Simulation summary

Formula & Symmetry & Method & Result \\
\hline
Mo3RuIrPt & Amm2 & r²SCAN & volume of the conventional unit cell 356.9 Å³; number of atoms in the cell 24 \\
gold dioxide (AuO$_2$) & P4$_2$/mnm, No. 136 & PBE+D3(BJ) & unit cell volume (6 atoms) 72.45 Å³ \\
Cr$_2$FeP$_3$ & Pnma, No. 62 & r²SCAN & volume of the conventional unit cell 302.9 Å³; number of atoms in the cell 24 \\
Al$_2$VO$_4$(PO$_4$) & Amm2, No. 38 & r2SCAN+U & volume of the unit cell (24 atoms) 245.3 Å³; volume per atom 10.22 Å³ \\
Sc$_4$FeAl$_3$ & Im$\bar{3}$m, No. 229 & r²SCAN & volume of the unit cell (Z = 2) 299.0 Å³; volume per atom 18.69 Å³ \\
Ba$_{12}$Sr$_6$Ca & R$\bar{3}$, No. 148 & r²SCAN & cell volume (hexagonal axes) 3666 Å³; number of formula units Z 3 \\
CoAl & R-3m & MEAM (force field) & volume of the unit cell (hexagonal axes) 159.3 Å³; number of formula units Z 6; volume per atom 13.27 Å³ \\
Y4CuTe3 & Cmmm & r²SCAN & cell volume V 451.2 Å³; number of formula units Z 2 \\
CoFe & Pm$\bar{3}$m, No. 221 & GGA-PBEsol & unit-cell volume (2 atoms) 21.89 Å³ \\
NbCr$_6$Ge$_6$ & P6/mmm, No. 191 & MACE-MPA-0 (machine-learned potential) & volume of the conventional unit cell (Z = 1) 182.6 Å³ \\
Lu$_2$V$_2$O$_7$ & P$\bar{1}$, No. 2 & r2SCAN+U & volume of the conventional unit cell (22 atoms) 306.9 Å³; volume per atom 13.95 Å³ \\
TaMoS$_3$Se & P3m1, No. 156 & LDA & unit-cell volume (Z = 1) 109.9 Å³; volume per atom 18.32 Å³ \\
HfZrS$_3$Te & P3m1, No. 156 & rVV10 & volume of the conventional unit cell 150.6 Å³; number of atoms in the cell 6 \\
TlGa$_3$As$_4$ & I$\bar{4}$2m, No. 121 & r²SCAN & volume of the conventional unit cell 391.7 Å³; number of atoms in the cell 16 \\
Na$_8$HfSb$_4$ & Fd$\bar{3}$m, No. 227 & r2SCAN+rVV10 & unit-cell volume (Z = 8) 3157 Å³; volume per atom 30.36 Å³ \\
Li$_4$FeP$_2$ & Immm, No. 71 & r²SCAN & unit cell volume 317.7 Å³; number of formula units Z 2 \\
Mg$_2$AgGaSe$_2$S$_2$ & Fmm2, No. 42 & LDA & cell volume V (32 atoms) 726.7 Å³; volume per atom 22.71 Å³ \\
CB4Cl6O & R3m & rVV10 & volume of the unit cell (hexagonal axes, Z = 3) 748.7 Å³; volume per atom 20.80 Å³ \\
LuVBi$_2$ & R$\bar{3}$m, No. 166 & r2SCAN+rVV10 & conventional cell volume (hexagonal axes) 313.8 Å³; number of formula units Z 3; volume per atom 26.15 Å³ \\
Zr$_3$GeO$_8$ & I$\bar{4}$2m, No. 121 & AM05 & unit cell volume 261.3 Å³; number of atoms in the cell 24 \\
2H-tungsten(IV) sulfide & - & PET-OMAD-S+D3(BJ) (machine-learned potential) & volume of the unit cell 99.14 Å³; number of formula units Z 2 \\
HgCd$_2$S$_2$Se & R3m, No. 160 & Stillinger-Weber (force field) & unit cell volume (hexagonal axes, 18 atoms) 466.0 Å³ \\
RbZnSb & P63/mmc & SevenNet-0+D3(BJ) (machine-learned potential) & volume of the unit cell 194.5 Å³; number of formula units Z 2 \\
SbSO & I4/mmm, No. 139 & mBEEF & volume of the unit cell (Z = 4) 210.0 Å³; volume per atom 17.50 Å³ \\